formula, space group, system, theory, remark, result
tetragonal Ba2ScBiN6, "P4/mmm, no. 123", 1 + 1 superlattice, HSE06, -, cell volume per atom 15.9 Å³/atom
α-germanium telluride, -, Ge 3d5/2 XPS peak, HSE06, -, EB referred to the valence-band maximum (VBM) 29.33 eV
cubic Zr4BN3, "Pm-3m, no. 221", -, r2SCAN, -, net spin moment 0.00 μB/atom
orthorhombic Ca4Ga3Sn, "Pmm2, no. 25", -, r2SCAN, -, unscreened Drude plasma energy 2.95 eV; smallest principal value of unscreened ħω_p 1.66 eV; lowest plasmon energy 12.04 eV; percentage of solar radiation absorbed by an opaque slab 52 %; visible light transmission (VLT) through a 10 nm film 30 %; width of the photon-energy range with hyperbolic dispersion 0.00 eV
Cu2O, Pn-3m, Cl on O's site, HSE06, the host may rearrange around Cl_O(-1), μ_spin(q = -1) 0 μB
CoMnGaCrN4, P4/nmm, -, r2SCAN, -, ρ_calc 6.87 g/cm^3; decomposition energy (negative if stable) 215 meV atom⁻¹; cohesive energy 4.49 eV per atom; N(EF) 0.15 per eV per atom
GaAs/MgS on Ge(110), -, -, HSE06 + SOC, -, valence band lineup (GaAs measured from MgS) 2.69 eV; calculated energy gap of GaAs 1.31 eV; calculated energy gap of MgS 4.53 eV
orthorhombic LiTiMoO4, "Cmcm, no. 63", -, r2SCAN+U, -, conduction-band effective mass 3.90 m_e
BaZn2Al6, P4/mmm, -, r2SCAN, -, CIE 1976 lightness 91; a* 0.00; b* (CIELAB color) -1; C* (CIELAB color) 1
La3BO3N2, Pnma, N on B's site, r2SCAN with HSE06 band edges, further charges may be stable, (0/+2) CTL above the VBM 1.08 eV; (0/+2) CTL below the CBM 1.07 eV
tetragonal Al2SiS, "I-42d, no. 122", holes, HSE06 + SOC, -, S at carrier concentration 1e+18 cm⁻³ and T = 300 K 597 μV K⁻¹; S at carrier concentration 1e+19 cm⁻³ and T = 300 K 400 μV K⁻¹; S at carrier concentration 1e+20 cm⁻³ and T = 300 K 219 μV K⁻¹; S at carrier concentration 1e+21 cm⁻³ and T = 300 K 110 μV K⁻¹
monoclinic CuZn5, "Cm, no. 8", -, r2SCAN, -, interband contribution to ε2 at 3 eV 18; interband contribution to ε2 at 5 eV 3.6
rhombohedral Ba2PrSbO6, "R-3, no. 148", holes, HSE06, -, S at carrier concentration 1e+18 cm⁻³ and T = 600 K 840 μV K⁻¹; S at carrier concentration 1e+19 cm⁻³ and T = 600 K 642 μV K⁻¹; S at carrier concentration 1e+20 cm⁻³ and T = 600 K 444 μV K⁻¹; S at carrier concentration 1e+21 cm⁻³ and T = 600 K 246 μV K⁻¹
RbWF6, P-1, -, r2SCAN+U, -, elastic stiffness constant C24 -3.0 GPa; elastic stiffness constant C25 1.9 GPa; elastic stiffness constant C26 -2.8 GPa; elastic stiffness constant C34 -1.2 GPa; elastic stiffness constant C35 -0.8 GPa; elastic stiffness constant C36 2.4 GPa
rhombohedral ordered Hg0.4Zn0.6S, "R3m, no. 160", -, PBE0, -, elastic stiffness constant C33 129.9 GPa; elastic stiffness constant C44 22.70 GPa; Poisson's ratio (Voigt–Reuss–Hill average) 0.332; longitudinal wave speed cL in a polycrystal 4.233 km/s; transverse wave speed cT in a polycrystalline solid 2.123 km/s; Debye temperature derived from elastic moduli 252.3 K
monoclinic KTcO3, "P21/m, no. 11", -, r2SCAN, -, lattice constant a 5.812 Å; unit-cell edge length b 5.360 Å; cell parameter along the c axis 6.908 Å
cubic IrRhCuSi, "F-43m, no. 216", -, PET-MAD-S 1.6 (machine-learned potential), -, lowest optical-branch frequency at the BZ center (negative for an imaginary mode) 170.7 cm-1
tetragonal Ba2SnSbO6, "P4/mmm, no. 123", no spin, r2SCAN, -, ρ_calc 6.88 g/cm^3; cohesive energy 5.00 eV per atom; N(EF) 0.052 per eV per atom
MoPdAg2, P2/m, -, r2SCAN, -, enthalpy of formation -0.03 eV per atom
monoclinic Pd2Pt3Sb2, "C2/m, no. 12", -, r2SCAN, -, D(EF) 0.40 per eV per atom
tetragonal Hf3Pd4Sb4, "I-42m, no. 121", -, r2SCAN, -, E_hull 0.0 meV atom⁻¹; cohesive energy 4.90 eV per atom; ρ_calc 9.66 g/cm^3; formation energy with SOC -0.750 eV per atom
ScFe6Sn6, P6/mmm, -, r2SCAN, -, unscreened Drude plasma energy 2.24 eV; smallest principal value of unscreened ħω_p 2.09 eV; lowest plasmon energy 15.85 eV; percentage of solar radiation absorbed by an opaque slab 45 %; visible light transmission (VLT) through a 10 nm film 22 %; width of the photon-energy range with hyperbolic dispersion 0.00 eV
tetragonal BaAgCuAs2, "P4/nmm, no. 129", -, HSE12, -, calculated energy band gap 0.00 eV
tetragonal Sc2Ni2Ag, "P4/mbm, no. 127", -, r2SCAN, -, reflectance at 450 nm 51 %; reflectance at 550 nm 56 %; reflectance at 633 nm 56 %; reflectance at 650 nm 57 %
cubic iron (Fe), "Im-3m, no. 229", no spin, r2SCAN, -, enthalpy of formation 1.06 eV per atom
GaAlP2S8, P222, electrons, HSE06 + SOC, -, highest power factor normalised by the relaxation time at 300 K 13 ×10¹⁰ W/(m K² s); highest power factor normalised by the relaxation time at 600 K 18 ×10¹⁰ W/(m K² s); highest power factor normalised by the relaxation time at 900 K 23 ×10¹⁰ W/(m K² s)
tetragonal MgGaAlTe4, "I-4, no. 82", -, r2SCAN+rVV10, -, highest lattice vibrational frequency 332 cm-1; maximum ωLO(Γ) 332 cm-1; average phonon frequency 153 cm-1; TD derived from the average phonon frequency 294 K; largest gap in the phonon spectrum 52 cm-1; ZPE 28.5 meV atom⁻¹
orthorhombic SrLaInO4, "Pca21, no. 29", "O monovacancy, site 4a at 0.03 0.46 0.78, in the growth that favours it most", r2SCAN with HSE06 band edges, further charges may be stable, charge-state +2 formation energy (EF at the VB maximum) -3.55 eV; charge-state +1 formation energy (EF at the VB maximum) -1.09 eV; charge-state 0 formation energy (EF at the VB maximum) 1.61 eV
Sr2HoRuO6, P21/c, -, r2SCAN, 4f levels left out, E_hull 0.0 meV atom⁻¹; ρ_calc 6.57 g/cm^3; net magnetic moment excluding 4f moments 0.00 μB per formula unit
IrSn4, Ccce, "(110) surface, ending in Sn over Sn and Ir", r2SCAN, -, outward relaxation of surface Sn atoms relative to the slab center -0.17 Å
orthorhombic AuBi, "Cmcm, no. 63", -, r2SCAN, elastically unstable, ρ_calc 13.9 g/cm^3
tetragonal CaYCu4Si4, "P4/mmm, no. 123", -, r2SCAN, "metallic, and in good metals electrons carry most of the heat", bulk-to-shear modulus ratio 1.59; compressional wave velocity 6.32 km/s; transverse speed of sound 3.69 km/s; Debye-averaged speed of sound 4.10 km/s; θ_Debye 486 K; minimum lattice thermal conductivity κ_min 1.2 W/(m·K)